DFT results

Task: estimate the r²SCAN result for Hf3NiCu2 (Cmmm).
Answer: bulk resistivity times mean free path along the axis where the product is largest 10.9 ×10⁻¹⁶ Ω m² and spin polarization of the current -13 %

Task: estimate the HSE06 result for lithium bismuthate (R3c, rhombohedral).
Answer: computed energy band gap 1.78 eV
Experiment gives LiBiO3 (Pccn) an optical gap of 1.7 eV (diffuse reflectance).